Pd2BaP4 [No. 139] by HSE06 -> cell volume V 277.9 Å³, number of formula units Z 2
ZrAg3NaSe2S2 [No. 35] by MACE-MPA-0 (machine-learned potential) -> cell volume V 490.2 Å³, number of formula units Z 2, volume per atom 27.24 Å³
Ag2ScYGe2 [No. 156] by BEEF-vdW -> cell volume V 123.0 Å³, number of atoms in the cell 6, volume per atom 20.50 Å³
TlGaSeS [Fmmm] by PBEsol -> cell volume V (32 atoms) 772.3 Å³